First-principles data

Fe6AlGe in P4/mmm, No. 123 | phonons alone in PBEsol, with the spins held in order, at 300 K | phonon-limited electron mean free path at 300 K: 23.3 nm | phonon contribution to the electrical resistivity at 300 K: 17.92 μΩ cm